First-principles data

[GGA-PBEsol] Cu5Ir (space group P4/mmm): unit-cell volume (Z = 1) = 71.59 Å³
[PET-OMAD-S (machine-learned potential)] Mg6Ir2Au (space group P-3m1): conventional cell volume (Z = 1) = 151.6 Å³
[PET-OMat-S (machine-learned potential)] PdAu5 (space group C2/m): cell volume V = 209.5 Å³, number of atoms in the cell = 12
[HSE06] BaSnF6 (space group Cmme): unit cell volume = 476.0 Å³, number of atoms in the cell = 32